DFT results

When koechlinite (Bi2MoO6) is calculated with r²SCAN+U, the unit cell volume is 501.5 Å³ and the number of atoms in the cell is 36. When CuZn2GaS4 (space group I-42m) is calculated with r2SCAN, the cell volume is 305.4 Å³ and the number of formula units Z is 2. When double perovskite strontium aluminum tantalate (space group Fm-3m) is calculated with SevenNet-l3i5 (machine-learned potential), the unit cell volume is 486.1 Å³ and the number of atoms in the cell is 40. We ran r2SCAN on Zr3P (space group Pnma) and found that its volume of the conventional unit cell is 318.9 Å³ and its number of formula units Z is 4. We ran r2SCAN on MgNb2Ti (space group P4/mmm) and found that its volume of the unit cell is 73.60 Å³, its number of formula units Z is 1 and its volume per atom is 18.40 Å³. We ran B3LYP on barium dihydride (BaH2) (space group Pnma) and found that its unit cell volume (Z = 4) is 230.0 Å³ and its volume per atom is 19.17 Å³. We ran r²SCAN+U+rVV10 on CoWCl5 (space group R3m) and found that its volume of the conventional unit cell (hexagonal axes, 42 atoms) is 1188 Å³. When rock-salt magnesium selenide is calculated with r²SCAN+rVV10, the unit cell volume (Z = 4) is 162.3 Å³. When BiSbTe3 (space group C2/m) is calculated with LDA, the volume of the unit cell (20 atoms) is 662.1 Å³ and the volume per atom is 33.10 Å³. When Co3Cu2NiAl6 (space group Pm) is calculated with MACE-MPA-0 (machine-learned potential), the unit-cell volume is 145.4 Å³ and the number of formula units Z is 1. When In3Al3Sb2As4 (space group P3m1) is calculated with PBEsol, the unit cell volume (12 atoms) is 330.3 Å³. When B11 TiAg (space group P4/nmm) is calculated with PBEsol, the cell volume (Z = 2) is 66.51 Å³. When mercury(II) sulfide (HgS) (space group Pa-3) is calculated with PBE, the volume of the conventional unit cell (Z = 8) is 388.0 Å³. When ZnCuW2S8 (space group C2) is calculated with r²SCAN+rVV10, the volume of the conventional unit cell is 505.6 Å³ and the number of atoms in the cell is 24. We ran PBEsol on Na3LuCl6 (space group R3) and found that its unit cell volume (hexagonal axes, 30 atoms) is 760.1 Å³. When YTa3N6 (space group P2_1/m) is calculated with r2SCAN, the unit-cell volume is 221.2 Å³ and the number of atoms in the cell is 20.